First-principles data

compound	symmetry	theory	largest spin moment within a sphere [μB]
Rb3Y2PaS6	C2/m	r2SCAN+rVV10	1.05
TiLiO<sub>2</sub>	Fddd, No. 70	r2SCAN+U	0.65